Computed values

Ni2GaO2(BO3) ludwigite by r2SCAN+U -> unit-cell volume (36 atoms) 333.7 Å³
Pt3SbTe2 (P-3m1) by r2SCAN+rVV10 -> unit-cell volume 271.7 Å³, number of atoms in the cell 12, volume per atom 22.64 Å³
Pt2CuAl (P4/mmm) by r2SCAN+D3(BJ)-ATM -> unit-cell volume 54.62 Å³, number of atoms in the cell 4
ZrTiSiGe (#6) by PET-OMAD-S (machine-learned potential) -> unit-cell volume 65.60 Å³, number of formula units Z 1, volume per atom 16.40 Å³
Co3PtSi4 (#146) by GFN1-xTB (tight binding) -> unit-cell volume (hexagonal axes, Z = 3) 301.6 Å³
ordered Mg0.4Zn0.6S (#44) by SevenNet-0+D3(BJ) (machine-learned potential) -> unit-cell volume 411.3 Å³, number of atoms in the cell 20
Sr2CaMgO4 (#65) by PBEsol -> unit-cell volume (16 atoms) 232.3 Å³
RbBr2Cl (#123) by r²SCAN -> unit-cell volume (Z = 1) 172.6 Å³, volume per atom 43.15 Å³
NaLi3PbO4 (#2) by PBEsol (remark: doubtful: a reported test of magnetic order or of stability may not show what is said of it) -> unit-cell volume 199.6 Å³, number of formula units Z 2, volume per atom 11.09 Å³
WSi2C3 (#119) by r²SCAN -> unit-cell volume 135.6 Å³, number of formula units Z 2, volume per atom 11.30 Å³
TiPt2Se6 (R-3) by HSE06+D3 -> unit-cell volume (hexagonal axes) 599.7 Å³, number of formula units Z 3, volume per atom 22.21 Å³
Li2RhAl (#216) by r²SCAN -> unit-cell volume 211.5 Å³, number of formula units Z 4
InAl3P4 (#31) by HSE06 -> unit-cell volume 346.6 Å³, number of formula units Z 2
IrCu (#187) by PET-OMat-S (machine-learned potential) -> unit-cell volume (2 atoms) 26.99 Å³
AlBN2 (#51) by rev-vdW-DF2 -> unit-cell volume (Z = 2) 93.37 Å³, volume per atom 11.67 Å³
LaPtBr (P-3m1) by rev-vdW-DF2 -> unit-cell volume (6 atoms) 178.6 Å³